First-principles data

- P2 Si1 Sr1 [I4̄2d]: DFT-r2SCAN unit cell volume 368.0 Å³, number of formula units Z 4, volume per atom 23.00 Å³
- MnP-type IrSi: DFT-PBEsol unit cell volume 111.8 Å³, number of atoms in the cell 8
- Ag3 Li1 Sr4 [Pmm2]: DFT-r2SCAN unit cell volume 263.2 Å³, number of atoms in the cell 8
- La1 O1 Si1 [R3̄m]: DFT (LDA) unit cell volume (hexagonal axes, 18 atoms) 334.1 Å³
- Cu3 Zr4 [R3̄m]: DFT-r2SCAN unit cell volume (hexagonal axes, 21 atoms) 382.4 Å³
- F2 Na1 O2 Ru1 [P4̄2₁m]: DFT-r2SCAN unit cell volume 146.6 Å³, number of formula units Z 2, volume per atom 12.22 Å³
- Ag1 Sc3 Se8 Y2 [R3m]: DFT-PBEsol unit cell volume (hexagonal axes, Z = 3) 1092 Å³
- kanoite (MgMnSi₂O₆): r2SCAN+U unit cell volume (Z = 4) 432.0 Å³
- AcS2 [C2/m]: DFT-r2SCAN unit cell volume (Z = 4) 330.2 Å³
- NaCl-type NpN: DFT (LDA) unit cell volume (8 atoms) 107.5 Å³
- Ga1 O5 Si1 V1 [Pnma]: DFT-HSE06 unit cell volume (Z = 4) 367.7 Å³
- Sc5SbSe4 [Immm]: DFT-r2SCAN unit cell volume (20 atoms) 428.0 Å³, volume per atom 21.40 Å³